First-principles data

| crystal | space group | functional | result |
|---|---|---|---|
| CsC4Bi2Se | P2/m | DFT (r2SCAN) | unit cell volume 389.9 Å³; number of formula units Z 2 |
| monoclinic Ta<sub>2</sub>W<sub>3</sub> | C2/m, #12 | MACE-MPA-0 (machine-learned potential) | unit cell volume 168.8 Å³; number of atoms in the cell 10 |